| crystal | symmetry | method | vibrational entropy S_vib at T = 50 K [J/(mol K)] | vibrational entropy S_vib at T = 100 K [J/(mol K)] | vibrational entropy S_vib at T = 200 K [J/(mol K)] | vibrational entropy S_vib at T = 298 K [J/(mol K)] | vibrational entropy S_vib at T = 600 K [J/(mol K)] | vibrational entropy S_vib at T = 1000 K [J/(mol K)] |
|---|---|---|---|---|---|---|---|---|
| CuSiAsS | R3m | r2SCAN | 10.8 | 34.4 | 78.4 | 111.6 | 176.4 | 226.4 |
| triclinic KNa2P3O9 | P-1, #2 | r2SCAN | 27 | 87 | 201 | 292 | 496 | 670 |